DFT results

Ti2VC2 (space group C2/m) | PBEsol+DMFT | Sommerfeld coefficient γ 9.370 mJ/(mol K²)